Computed values

[r²SCAN] B19 MoPt, (001)-plane biaxial strain: +3%: longest Pt–neighbour distance in the first coordination sphere = 2.824 Å, strain component in the direction normal to (001) = -2.025 %